Simulation summary

[WC] Hg1 K1 Rb1 Sb1 [No. 186] (remark: doubtful: it includes the strain energy of another functional's geometry): E_f = -0.32 eV/atom
[r2SCAN+rVV10] amorphous Si78Zr22 oxynitride with 21% N (remark: a learned potential made the glass): k_min(300 K) in the Cahill-Pohl model = 1.1 W/m·K, high-temperature k_min from the Cahill model = 1.3 W/m·K, longitudinal acoustic (LA) sound velocity vLA = 6.20 km/s, shear sound velocity = 3.54 km/s
[r²SCAN] ordered YGa4.5Al0.5 [No. 123]: density of states at the Fermi level = 0.38 per eV per atom
[r2SCAN+rVV10] CuCl (110) with a RuSi (110) overlayer: work of separation W_sep = 1.47 J m-2, minimum atom–atom distance between film and substrate = 2.31 Å